Calculated properties

Formula & Space group & Case & Method & Static refractive index in the independent-particle approximation & Long-wavelength birefringence in the independent-particle approximation \\
\hline
indium aluminum phosphide InAl$_{2}$P$_{3}$ & Imm2 & gap: HSE06, wavelength: 589, thickness: 500 & r2SCAN+rVV10 with independent particles and HSE06's gap, at long wavelengths & 2.79 & 0.026 \\
CaNH & R3m & gap: HSE06, wavelength: 589, thickness: 500 & r2SCAN with independent particles and HSE06's gap, at long wavelengths & 2.02 & 0.068 \\
AlLi$_{2}$O$_{2}$F & P$\bar{3}$m1 & gap: HSE06, wavelength: 589, thickness: 500 & r2SCAN with independent particles and HSE06's gap, at long wavelengths & 1.58 & 0.017 \\
potassium cobalt fluoride K$_{3}$CoF$_{6}$ & Fm$\bar{3}$m & gap: own, wavelength: 589, thickness: 500 & r2SCAN with independent particles and r2SCAN's gap, at long wavelengths & 1.52 & 0.000 \\